Formula  Symmetry  Method  Result
AgPdZr  I4mm, No. 107  rMS-RPBEl  unit-cell volume (Z = 2) 107.8 Å³
Al4IrSrSi2  P4/mmm, No. 123  DFT (r2SCAN)  unit-cell volume (8 atoms) 147.9 Å³